Computed values

PET-OMat-S (machine-learned potential) predicts that ZrTiMo2Ge2 in Pmn21 has a cell volume (12 atoms) of 201.9 Å³.
r²SCAN+D4 predicts that Bi4Se2S in R-3m has a conventional cell volume (hexagonal axes) of 634.8 Å³ and a number of atoms in the cell of 21.
MACE-MPA-0 (machine-learned potential) predicts that VNbCN in P4/nmm, no. 129 (remark: doubtful: it relaxed to a cell whose proportions differ from the given one's by over 8%) has a unit cell volume of 83.82 Å³ and a number of formula units Z of 2.
MACE-MPA-0 (machine-learned potential) gives HfTiSnSiO8 in Pmmm a unit cell volume of 133.5 Å³ and a number of formula units Z of 1.
r2SCAN meta-GGA gives ZnHgSeTe in P3m1, no. 156 a unit cell volume of 347.5 Å³, a number of atoms in the cell of 12 and a volume per atom of 28.96 Å³.
r2SCAN meta-GGA gives the Ta-Cu compound TaCu₃ in Pmmn, no. 59 a unit-cell volume of 104.1 Å³ and a number of formula units Z of 2.
r2SCAN meta-GGA gives the Ba-Ga-Sn compound Ba₃Ga₄Sn₂ in C2/m, no. 12 a volume of the unit cell of 555.7 Å³ and a number of formula units Z of 2.
PET-OMat-S (machine-learned potential) gives the Ta-Ru-Al compound Ta₃Ru₄Al in P4/mmm, no. 123 a volume of the unit cell of 123.2 Å³ and a number of atoms in the cell of 8.
GGA-PBEsol gives the La-Cu-Zn compound La₃Cu₂Zn₇ in C2/m, no. 12 (remark: doubtful: it relaxed to a cell whose proportions differ from the given one's by over 8%) a volume of the conventional unit cell of 437.4 Å³ and a number of formula units Z of 2.
r²SCAN+rVV10 predicts that Cs2HgSnCl6 in Fm-3m has a volume of the unit cell of 1253 Å³ and a number of formula units Z of 4.
SevenNet-0 (machine-learned potential) gives Tl₂PbICl₃ in Cm, no. 8 a unit cell volume (14 atoms) of 558.0 Å³.
PET-OMat-S (machine-learned potential) gives the Zr-Co-Ga compound Zr₂CoGa in P2₁/m, no. 11 a unit-cell volume (8 atoms) of 144.2 Å³.